DFT results

At the r2SCAN level, Li₂TaNbOs₂Si₂ in P4̄m2 shows an electron density-of-states effective mass of 0.34 m0, a N_c at room temperature of 4.9e+18 cm⁻³, an energy difference between the first and second conduction bands of 0.12 eV, a m_h of 0.55 m0, a DOS effective mass m*_DOS (holes) of 1.2 m0 and a valence-band effective DOS at room temperature of 3.1e+19 cm⁻³.